Calculated properties

With r2SCAN+rVV10, we obtain for monoclinic In2KCsSb8 in #5 a net magnetic moment of 0.00 μB/formula unit.
With r2SCAN+rVV10, we obtain for orthorhombic IrSBr in #59 a net magnetic moment of 0.00 μB per formula unit.
With r2SCAN+U, we obtain for monoclinic CrCoLiO4 in #15 a net magnetic moment of 0.00 μB per formula unit.
With r2SCAN, we obtain for Zn2V2O7 in C2/c a total spin moment of 0.00 μB per formula unit.
With r2SCAN, we obtain for orthorhombic GaRuNi14 in #38 a net magnetic moment of 10.44 μB/formula unit.
Calculations on VCu3O6 in Cmc21 with LDA yield a total spin moment per formula unit of 0.00 μB.
Calculations on RhZn in Pm-3m with r2SCAN+rVV10 yield a net magnetic moment of 0.00 μB/formula unit.
Calculations on tetragonal RhNi3Zr2Si4 in #115 with r2SCAN yield a net magnetic moment of 0.00 μB per formula unit.